Compound; Symmetry; Method; Remark; Magnetic moment [μB/formula unit]
CuCo4Ru2; R3m; GGA-PBEsol; "doubtful; another spin order may be lower"; 5.67
Al2Zn3Ni6Ge3; Ia-3; r²SCAN; -; 0.00
W2GaNiO8; Pc; r²SCAN+U; -; 0.00
AlCd2AgS4; Pmn21; r²SCAN+rVV10; -; 0.00
Ge2As3P; Pmm2; HSE; -; 0.00
Zr3O; R-3c; GGA-PBEsol; -; 0.00
Fe3Ta2Si; P63/mmc; r²SCAN; -; 0.00
MgLi2H4; Pbam; r²SCAN; -; 0.00
Zr3HfO; Pm-3m; r²SCAN; -; 0.00
LuEuGe4N7; P63mc; r²SCAN; -; 6.99
Li10Tl2S7; P3m1; r²SCAN+rVV10; -; 0.00
Tl2TeBr6; Fm-3m; r²SCAN+rVV10; -; 0.00
Nb4TaSe4; I4/m; r²SCAN+rVV10; -; 0.00
VTaO4; Cmc21; r²SCANh; not the ground state; 2.00
TiZnN2; Pm; r²SCAN+rVV10; -; 0.00
BOF; Pca21; r²SCAN; -; 0.00
Fe3NiO5F; P2; r²SCAN+U; -; 0.00
Fe2GeSi; P21; GGA-PBE; other calculations of this phase find no net moment; 2.00
Cs2NaCrF6; Fm-3m; B1WC; -; 3.0
CrPt4CoP; P4/mmm; GGA-PBEsol; "doubtful; another spin order may be lower"; 2.11
CrCuSiO4; Pnma; PBE+U; another spin order may be lower; 3.00
Ba3AsBr3; P2/m; r²SCAN+rVV10; -; 0.00
VMnLiF6; P321; r²SCAN+U; -; 4.33
YGdI6; C2; r²SCAN+rVV10; -; 7.00
FeMn2VP4; Cc; r²SCAN; -; 4.99
K2UBr6; Fm-3m; LDA+U; another spin order may be lower; 2.00
Ge3MoN3; P-1; r²SCAN; -; 0.00
Al2Au2Ca; P4/nmm; r²SCAN; -; 0.00
IrIn7Sc8F48; R-3; r²SCAN; -; 0.00
TiBaOF4; Pbcm; r²SCAN; -; 0.00
LaCeTe6; Amm2; PBE+D3(BJ); another spin order may be lower; 0.60
Hg2Pd5Pa; P4/mmm; r²SCAN; -; 0.00